Computed values

| crystal | symmetry | system | functional | κ_ph ∥ c (300 K, BTE, r2SCAN with Hubbard U) [W m-1 K-1] |
|---|---|---|---|---|
| delafossite copper scandium oxide | R-3m, rhombohedral | temperature: 300 | r2SCAN+U | 32.29 |